* BHf₉Mn₄ (P6₃/mmc, No. 194): DFT-PBE unit cell volume 486.6 Å³, number of formula units Z 2
* HfCo2PH (Cmcm): DFT-r2SCAN unit cell volume (Z = 4) 212.2 Å³